Calculated properties

[PET-OMAD-S (machine-learned potential)] GaN3Y2 (#8): unit cell volume (Z = 4) = 359.7 Å³
[r2SCAN] Mg2O7Ta2 (#12): unit-cell volume (22 atoms) = 297.7 Å³
[r2SCAN] In2PSb (#115): conventional cell volume = 121.0 Å³, number of formula units Z = 1
[HSEsol] CaRu2Sb2 (#139): conventional cell volume = 208.6 Å³, number of formula units Z = 2
[r2SCAN] RbK4Np3O12 (Im-3m): unit cell volume (40 atoms) = 674.8 Å³
[r2SCAN] HfTi2W3N6 (P3m1): conventional cell volume = 122.7 Å³, number of atoms in the cell = 12, volume per atom = 10.22 Å³
[SCAN+rVV10] GeOPb3 (#221): volume of the conventional unit cell = 120.6 Å³, number of formula units Z = 1
[r2SCAN] Mg2ScSbO6 (R3): cell volume V (hexagonal axes, 30 atoms) = 329.4 Å³
[PBEsol] La2Mg2OSb2 (#139): unit cell volume (14 atoms) = 319.6 Å³
[MACE-MPA-0 (machine-learned potential)] CuInPd3 (#15): unit-cell volume (Z = 4) = 314.3 Å³
[r2SCAN] AuCu2Sc3Si3 (#189): cell volume = 293.8 Å³, number of formula units Z = 2
[r2SCAN+U] Sr2TiRuO6 (I4/m): unit-cell volume = 240.2 Å³, number of formula units Z = 2
[MACE-MPA-0 (machine-learned potential)] thortveitite-type magnesium diarsenate (#12): cell volume = 272.1 Å³, number of atoms in the cell = 22
[r2SCAN] KLaPtO3 (Pmmn): unit cell volume (Z = 2) = 195.4 Å³
[r2SCAN] potassium hexafluoroiridate(V) (KIrF6) (#166): cell volume (hexagonal axes) = 357.1 Å³, number of atoms in the cell = 24
[EAM (force field)] AgMo2Pt (#25): unit cell volume (Z = 1) = 66.72 Å³